DFT results

cubic Sc2O3 by a fit to the RPA's screening (on r2SCAN's bands) → reciprocal screening length 1.44 Å⁻¹